Calculated properties

ordered Ag2CuPSe0.125S3.875 [P1] was studied in r2SCANh, where its calculated band gap equals 2.2 eV.